DFT results

According to r²SCAN, Cs₄ZnP₂ (R-3m) ((0001)-plane biaxial strain: +1.6%) has an εs of 9.2.

At the PBEsol+U level, Ba₂CuO₃ (Immm) shows an εs of 19.8.

At the r²SCAN level, In2O3 (Pbcn) (+4.5% biaxial strain in the (001) plane, other dimensions held) (remark: doubtful) shows an εs of 18.5.